At the r²SCAN level, MgAl2S4 in P-42m shows a unit cell volume (Z = 1) of 152.8 Å³.
At the r²SCAN level, FeCo2Ni in P-3m1 shows a unit cell volume (Z = 3) of 133.7 Å³.
At the r²SCAN level, Cs3AgF4 in Pm-3m shows a unit cell volume of 194.5 Å³, a number of atoms in the cell of 8 and a volume per atom of 24.31 Å³.
According to TM, NiO in P42/mmc has a unit cell volume of 39.01 Å³ and a number of atoms in the cell of 4.
At the LDA level, HfGe2TiO8 in No. 35 shows a unit cell volume of 244.8 Å³ and a number of formula units Z of 2.
At the HSE level, CaLaAlSi in No. 38 shows a unit cell volume (Z = 2) of 214.3 Å³.
At the GGA-PBE level, HfZr3O8 in No. 71 shows a unit cell volume (24 atoms) of 311.6 Å³.
At the r2SCAN+D3 level, antifluorite K2O in Fm-3m shows a unit cell volume of 251.4 Å³, a number of atoms in the cell of 12 and a volume per atom of 20.95 Å³.
According to r2SCAN+rVV10, Bi3PTe6 in No. 160 has a unit cell volume (hexagonal axes) of 976.0 Å³ and a number of formula units Z of 3.
At the r²SCAN level, YNiAl4 in No. 51 shows a unit cell volume (12 atoms) of 204.4 Å³ and a volume per atom of 17.03 Å³.
According to LDA, GaBN2 in No. 189 has a unit cell volume (12 atoms) of 130.4 Å³.
At the GGA-PBE level, RhAuPb4 in No. 97 shows a unit cell volume (Z = 2) of 296.4 Å³ and a volume per atom of 24.70 Å³.